DFT results

Within r2SCAN, GeSiON$_2$ (space group No. 4) is found to have a maximum longitudinal piezoelectric stress coefficient of 0.34 C m⁻², a longitudinal piezoelectric d constant maximised over direction of 2.0 pC/N, a max. shear d coefficient of 4.6 pC/N, an absolute hydrostatic piezoelectric constant d$_h$ of 0.4 pC/N, a max. longitudinal piezo voltage constant g of 35.4 mV m/N and a maximum thickness-mode electromechanical coupling coefficient k_t² of 0.6 %.
The point defect $\mathrm{H_{i}}$ in Nb$_3$Sb$_2$Te$_5$ (space group No. 217) was studied in r2SCAN with HSE06 band edges, where its unpaired electron count at charge +1 equals 0.00 and its unpaired electron count at charge 0 equals 1.
Within r2SCAN, Ni$_4$Y$_2$SbAs$_3$ (space group No. 115) is found to have an yttrium 4d density of states at the Fermi energy per eV per yttrium atom of 0.45, a nickel 3d density of states at the Fermi energy per eV per nickel atom of 0.59, an antimony 5s density of states at the Fermi energy per eV per antimony atom of 0.042, an antimony 5p density of states at the Fermi energy per eV per antimony atom of 0.25, an arsenic 4s density of states at the Fermi energy per eV per arsenic atom of 0.047 and an arsenic 4p density of states at the Fermi energy per eV per arsenic atom of 0.32.
AgSiP (space group R3m) was studied in r2SCAN, where its phonon cut-off frequency ν$_{max}$ equals 531 cm^-1, its ω$_{LO}$,max at Γ equals 531 cm^-1, its average phonon frequency equals 249 cm^-1, its Debye temperature from the mean lattice vibrational frequency equals 477 K, its largest phonon band gap equals 144 cm^-1 and its zero-point energy equals 46.3 meV/atom.
Within r2SCAN, Ga$_4$RhNiSr$_2$ (space group No. 38) is found to have a mean Sr Bader volume of 19.8 Å^3, a mean Ni Bader volume of 17.3 Å^3, a mean Rh Bader volume of 23.0 Å^3 and a mean Ga Bader volume of 21.4 Å^3.
Within r2SCAN+rVV10, BiThNSe2 (space group P4/nmm) (temperature: 300) is found to have a lattice thermal conductivity κ$_L$ in the c direction at room temperature from the phonon BTE with the r2SCAN functional of 0.58 W/m-K.
Within SCAN+rVV10, a neutral Co-on-Pt antisite in CoPtNi2Al4 (space group I4/mmm) (32-atom cell, from the pure elements) (remark: doubtful: it includes the strain energy of another functional's geometry) is found to have a formation energy of 1.35 eV.
Sb2TeI (space group R-3m) was studied in HSE06, where its computed bandgap energy equals 0.50 eV.
C$_9$H$_{11}$AlO$_2$Se (space group No. 2) was studied in r2SCAN+rVV10, where its elastic stiffness C24 equals 1.5 GPa, its elastic stiffness C25 equals 0.0 GPa, its elastic stiffness C26 equals -0.4 GPa, its elastic stiffness C34 equals -2.4 GPa, its elastic stiffness C35 equals -1.8 GPa and its elastic stiffness C36 equals 0.3 GPa.
Within PET-MAD-S 1.6 (machine-learned potential), BiLi$_3$Se$_4$ (space group No. 139) is found to have a formation energy of -0.73 eV/atom.
Mg$_2$CdS$_2$O (space group No. 8) was studied in r2SCAN, where its electron effective mass m* equals 0.26 m₀.
Hf2Nb3Si4 (space group P21/c) was studied in r2SCAN, where its formation energy equals -0.86 eV/atom.
Al on Si's site in Cu2ZnSiSe2S2 (space group C2) (in the growth that favours it most) was studied in r2SCAN with HSE06 band edges, where its formation energy E$_f$ of the defect with charge 0 for a Fermi level at the top of the valence band equals 1.07 eV and its formation energy E$_f$ of the defect with charge -1 for a Fermi level at the top of the valence band equals 1.19 eV.
Within r2SCAN+rVV10, C$_4$H$_{14}$CoN$_2$O$_6$P$_2$ (space group No. 15) is found to have a zz component of the N electric-field-gradient tensor in its principal axis system of -3.68 ×10²¹ V/m², a N-site field-gradient asymmetry parameter of 0.92, a magnitude of the N quadrupole coupling constant of 1.82 MHz, a highest-frequency N NQR line of 1.78 MHz, a zz component of the Co electric-field-gradient tensor in its principal axis system of 1.27 ×10²¹ V/m² and a Co-site field-gradient asymmetry parameter of 0.44.
Within r2SCAN, against HSE06's band edges, the point defect $\mathrm{Mg_{i}}$ in ν-DyBO$_3$ (space group No. 2) (remark: 4f levels left out) is found to have a donor CTL below the CB minimum of 2.83 eV and an energy separation between the deepest defect level and the nearest band edge of 2.83 eV.
Within r2SCAN, Cu2CdGeSe3S (space group Cm) (remark: signs depend on the cell's orientation) is found to have a piezoelectric polarisation per unit strain, e$_{31}$ of -0.01 C m⁻², a piezoelectric polarisation per unit strain, e$_{32}$ of 0.13 C m⁻², a piezoelectric polarisation per unit strain, e$_{33}$ of 0.06 C m⁻² and a piezoelectric polarisation per unit strain, e$_{35}$ of 0.00 C m⁻².
RuY$_2$Ca (space group No. 123) was studied in r2SCAN, where its zz component of the Ru electric-field-gradient tensor in its principal axis system equals 4.32 ×10²¹ V/m², its Ru-site field-gradient asymmetry parameter equals 0.00, its magnitude of the Ru quadrupole coupling constant equals 48.0 MHz and its highest-frequency Ru NQR line equals 14.4 MHz.
V$_4$MgO$_8$ (space group No. 6) was studied in r2SCAN+U, where its μ_0M_s equals 0.51 T.
Within HSE06, the (131) surface plane of Ca$_5$P$_8$ (space group No. 12) (terminated by P over P and Ca$_5$P$_4$, from the bulk band edges) is found to have a surface IP of 4.69 eV.
Within r2SCAN+rVV10, Ba2SrI6 (space group P-62m) is found to have an energy above the hull (EAH) of 0.0 meV/atom, an energy of cohesion of 3.73 eV/atom, a calculated density of 5.21 g cm⁻³ and a formation energy per atom including spin-orbit coupling of -2.029 eV/atom.
Al$_5$PtTi$_2$ (space group No. 65) was studied in rev-vdW-DF2, where its DOS within ~0.2 eV of E$_F$ equals 0.392 states/eV per atom.
Interstitial Ta in M'-LuTaO4 (space group P2/c) (in the growth that favours it most) was studied in r2SCAN with HSE06 band edges, where its formation energy E$_f$ of the defect with charge -1 for a Fermi level at the top of the valence band equals 9.68 eV.
Within r2SCAN+rVV10, the (1-10) surface plane of C$_2$H$_6$K$_3$O$_8$P (space group No. 2) (terminated by H (out of HO) over a half-occupied layer of H$_2$O$_2$, O (out of HO), H (out of HO), K, a half-occupied layer of H$_2$O$_2$, KH, O (out of HO) and O) is found to have a surface energy per unit area of 0.38 J/m^2.
Within MACE-MPA-0 (machine-learned potential), Rh$_4$Ir$_5$ (space group No. 71) (remark: without LO-TO splitting) is found to have a highest optical phonon frequency at Γ of 210 cm^-1.